Experimentally, RbCoO2 (orthorhombic, Pbca) has a density of 4.46 g/cm³ (powder, directly measured, not X-ray density).
Task: estimate the r2SCAN+U+rVV10 result for RbCoO2 (space group P4/nmm).
Answer: theoretical density 4.84 g cm⁻³ and E<sub>compound</sub> − E<sub>competing</sub> phases 5 meV per atom